With DFT-HSE06, we obtain for lanthanum cobalt aluminum oxide (LaCo2AlO5) (space group P-1) (remark: the magnetic order is undecided) a total spin moment of 0.00 μB/formula unit. With DFT-r2SCAN, we obtain for titanium tin oxide (TiSnO4) (space group Cmm2) a total spin moment of 0.00 μB/formula unit.